{"formula": "RbGdHgSe3 (rubidium gadolinium mercury selenide)", "sg": "Cmcm, no. 63", "xc": "r2SCAN+rVV10", "total spin moment per formula unit [μB]": 0.00}